First-principles data

With r2SCAN+U, we obtain for ScWO4 (space group No. 65) an energy above hull of 0.0 meV/atom and a density of 6.93 g/cm³.
With DFT (r2SCAN), we obtain for Li3ErY2Se6 (space group No. 12) (remark: 4f levels left out) an energy above hull of 0.0 meV/atom and a density of 5.05 g/cm³.
With r2SCAN+rVV10, we obtain for Na2CuBr4 (space group C2/m) an energy above hull of 41 meV/atom, a cohesive energy of 2.93 eV/atom and a density of 3.75 g/cm³.
Calculations on Na2CuF5 (space group Imm2) with DFT (r2SCAN) yield an energy above hull of 60 meV/atom, a cohesive energy of 3.64 eV/atom and a density of 2.90 g/cm³.
Calculations on RbAg2TeBr8 (space group No. 2) with r2SCAN+rVV10 yield an energy above hull of 57 meV/atom, a cohesive energy of 2.42 eV/atom, a density of 4.71 g/cm³ and a formation energy with spin-orbit coupling of -0.621 eV/atom.
With DFT (r2SCAN), we obtain for Sc2NiPdSb2 (space group No. 6) an energy above hull of 11 meV/atom, a cohesive energy of 4.70 eV/atom, a density of 6.90 g/cm³ and a formation energy with spin-orbit coupling of -1.050 eV/atom.
Calculations on C32H30O8S2 (space group No. 2) with r2SCAN+rVV10 yield an energy above hull of 148 meV/atom, a cohesive energy of 5.07 eV/atom and a density of 1.50 g/cm³.
Calculations on LaCoN3 (space group No. 12) with DFT (r2SCAN) yield an energy above hull of 36 meV/atom, a cohesive energy of 5.21 eV/atom and a density of 5.07 g/cm³.
With DFT (r2SCAN), we obtain for NaCu3Te2 (space group No. 166) an energy above hull of 59 meV/atom, a cohesive energy of 3.17 eV/atom, a density of 6.29 g/cm³ and a formation energy with spin-orbit coupling of -0.285 eV/atom.
With r2SCAN+U, we obtain for BaLuCuFeO5 (space group No. 99) an energy above hull of 2 meV/atom and a density of 7.43 g/cm³.
With DFT (r2SCAN), we obtain for FrF5 (space group No. 15) an energy above hull of 44 meV/atom, a density of 4.77 g/cm³ and a formation energy with spin-orbit coupling of -0.989 eV/atom.
Calculations on Pd2AuF8 (space group No. 12) with DFT (r2SCAN) yield an energy above hull of 98 meV/atom, a cohesive energy of 2.96 eV/atom, a density of 5.93 g/cm³ and a formation energy with spin-orbit coupling of -1.270 eV/atom.
With r2SCAN+U, we obtain for Rb4CoSi2O7 (space group No. 2) an energy above hull of 26 meV/atom and a density of 3.61 g/cm³.
Calculations on Fr2NpS4 (space group I4/mmm) with r2SCAN+rVV10 yield an energy above hull of 67 meV/atom, a density of 5.74 g/cm³ and a formation energy with spin-orbit coupling of -1.404 eV/atom.
With DFT (r2SCAN), we obtain for InMo4S8 (space group No. 216) an energy above hull of 17 meV/atom, a cohesive energy of 4.62 eV/atom and a density of 5.11 g/cm³.
Calculations on KTlCu2Cl4 (space group No. 23) with r2SCAN+rVV10 yield an energy above hull of 37 meV/atom, a cohesive energy of 3.27 eV/atom, a density of 4.19 g/cm³ and a formation energy with spin-orbit coupling of -1.144 eV/atom.
With r2SCAN+rVV10, we obtain for C10H18Cl2CoN6 (space group No. 2) an energy above hull of 156 meV/atom, a cohesive energy of 4.41 eV/atom and a density of 1.63 g/cm³.
Calculations on Cu2FeF9 (space group P-3m1) with r2SCAN+U yield an energy above hull of 32 meV/atom and a density of 3.67 g/cm³.
Calculations on CaSnSeS (space group No. 25) with r2SCAN+rVV10 yield an energy above hull of 82 meV/atom, a cohesive energy of 4.26 eV/atom, a density of 4.43 g/cm³ and a formation energy with spin-orbit coupling of -1.394 eV/atom.
With r2SCAN+U+rVV10, we obtain for MgNiF6 (space group No. 166) an energy above hull of 149 meV/atom and a density of 3.04 g/cm³.
Calculations on Cs2FeCrS4 (space group No. 70) with r2SCAN+rVV10 yield an energy above hull of 12 meV/atom, a cohesive energy of 3.98 eV/atom and a density of 3.60 g/cm³.
With DFT (r2SCAN), we obtain for CaAcAsH2 (space group Cmcm) an energy above hull of 15 meV/atom, a cohesive energy of 3.73 eV/atom, a density of 5.84 g/cm³ and a formation energy with spin-orbit coupling of -1.100 eV/atom.
Calculations on MgFe(CO3)2 (space group No. 2) with r2SCAN+U yield an energy above hull of 0.0 meV/atom and a density of 3.49 g/cm³. As measured, MgFe(CO3)2 (pistomesite, R-3c) has a density of 3.42 g/cm³ (single crystal).
With r2SCAN+rVV10, we obtain for C10H4Cl2N4S4 (space group No. 14) an energy above hull of 327 meV/atom, a cohesive energy of 4.90 eV/atom and a density of 1.92 g/cm³.
Calculations on Na2SrBr4 (space group No. 74) with r2SCAN+rVV10 yield an energy above hull of 57 meV/atom, a cohesive energy of 3.46 eV/atom and a density of 3.23 g/cm³.
Calculations on PaNpVO6 (space group P-31c) with DFT (r2SCAN) yield an energy above hull of 117 meV/atom, a cohesive energy of 6.97 eV/atom, a density of 8.30 g/cm³ and a formation energy with spin-orbit coupling of -3.375 eV/atom.
Calculations on CsTbCdCl6 (space group No. 149) with r2SCAN+rVV10 (remark: 4f levels left out) yield an energy above hull of 49 meV/atom and a density of 3.31 g/cm³.
Calculations on NaV(NH3)O3 (space group No. 173) with DFT (r2SCAN) yield an energy above hull of 9 meV/atom, a cohesive energy of 4.43 eV/atom and a density of 2.41 g/cm³.
Calculations on AlPTe4 (space group No. 112) with r2SCAN+rVV10 yield an energy above hull of 109 meV/atom, a cohesive energy of 3.02 eV/atom, a density of 4.53 g/cm³ and a formation energy with spin-orbit coupling of -0.129 eV/atom.
With DFT (r2SCAN), we obtain for aragonite-type BaCO3 an energy above hull of 0.0 meV/atom, a cohesive energy of 6.09 eV/atom and a density of 4.30 g/cm³. Measurements on it find a density of 4.308 g/cm³ (witherite, calculated from unit cell).
Calculations on La2NpS5 (space group No. 62) with DFT (r2SCAN) yield an energy above hull of 0.0 meV/atom, a cohesive energy of 5.71 eV/atom, a density of 5.95 g/cm³ and a formation energy with spin-orbit coupling of -2.332 eV/atom.
Calculations on LuBiO3 (space group Pnma) with DFT (r2SCAN) yield an energy above hull of 36 meV/atom, a cohesive energy of 5.56 eV/atom, a density of 9.96 g/cm³ and a formation energy with spin-orbit coupling of -2.445 eV/atom.